tin gallium hafnium silicon oxide glass (Ga/(Sn+Ga+Hf+Si) = 0.2, Hf/(Sn+Ga+Hf+Si) = 0.1, Si/(Sn+Ga+Hf+Si) = 0.08)
functional: r²SCAN+rVV10
remark: a learned potential made the glass; this method failed its lab check; its conductivities tend to be low
thermal conductivity (Allen-Feldman, 300 K): 0.754 W/(m·K)
thermal diffusivity (300 K): 0.311 mm²/s

amorphous Hf61Ba39 oxide
functional: r²SCAN+rVV10
remark: a learned potential made the glass; this method failed its lab check; its conductivities tend to be low
thermal conductivity (Allen-Feldman, 300 K): 0.574 W/(m·K)
thermal diffusivity (300 K): 0.279 mm²/s

amorphous Si56Mg44 oxide
functional: r²SCAN+rVV10
remark: a learned potential made the glass; this method failed its lab check; its conductivities tend to be low
thermal conductivity (Allen-Feldman, 300 K): 1.07 W/(m·K)
thermal diffusivity (300 K): 0.493 mm²/s

tantalum titanium bismuth oxide glass (Ti/(Ta+Ti+Bi) = 0.35, Bi/(Ta+Ti+Bi) = 0.15)
functional: r²SCAN+rVV10
remark: a learned potential made the glass; this method failed its lab check; its conductivities tend to be low
thermal conductivity (Allen-Feldman, 300 K): 0.730 W/(m·K)
thermal diffusivity (300 K): 0.316 mm²/s

Te-Si-Ge glass (37 at.% Si and 23 at.% Ge, balance Te)
functional: r²SCAN+rVV10
remark: a learned potential made the glass; this method failed its lab check; its conductivities tend to be low
thermal conductivity (Allen-Feldman, 300 K): 0.158 W/(m·K)
thermal diffusivity (300 K): 0.123 mm²/s

SiMgON glass (32.6 at.% Si, 3.6 at.% Mg, 53.6 at.% O and 10.2 at.% N)
functional: r²SCAN+rVV10
remark: a learned potential made the glass; this method failed its lab check; its conductivities tend to be low
thermal conductivity (Allen-Feldman, 300 K): 1.05 W/(m·K)
thermal diffusivity (300 K): 0.558 mm²/s

amorphous Si49C40N11 at 2.800 g/cm³
functional: r²SCAN+rVV10
remark: a learned potential made the glass; this method failed its lab check; its conductivities tend to be low
thermal conductivity (Allen-Feldman, 300 K): 1.42 W/(m·K)
thermal diffusivity (300 K): 0.684 mm²/s

Si0.934B0.066:H glass (24 at.% H, ρ = 1.995 g/cm³)
functional: r²SCAN+rVV10
remark: a learned potential made the glass; the alloy has partly unmixed; this method failed its lab check; its conductivities tend to be low
thermal conductivity (Allen-Feldman, 300 K): 0.551 W/(m·K)
thermal diffusivity (300 K): 0.333 mm²/s

Se-Ag glass (5 at.% Ag, balance Se)
functional: r²SCAN+rVV10
remark: a learned potential made the glass; this method failed its lab check; its conductivities tend to be low
thermal conductivity (Allen-Feldman, 300 K): 0.146 W/(m·K)
thermal diffusivity (300 K): 0.108 mm²/s

Te-As glass (35 at.% As, balance Te)
functional: r²SCAN+rVV10
remark: a learned potential made the glass; this method failed its lab check; its conductivities tend to be low
thermal conductivity (Allen-Feldman, 300 K): 0.135 W/(m·K)
thermal diffusivity (300 K): 0.111 mm²/s

Se-Ge-Sb glass (29 at.% Ge and 20 at.% Sb, balance Se)
functional: r²SCAN+rVV10
remark: a learned potential made the glass; this method failed its lab check; its conductivities tend to be low
thermal conductivity (Allen-Feldman, 300 K): 0.164 W/(m·K)
thermal diffusivity (300 K): 0.120 mm²/s

SiC0.389 glass (ρ = 2.301 g/cm³)
functional: r²SCAN+rVV10
remark: a learned potential made the glass; this method failed its lab check; its conductivities tend to be low
thermal conductivity (Allen-Feldman, 300 K): 0.735 W/(m·K)
thermal diffusivity (300 K): 0.423 mm²/s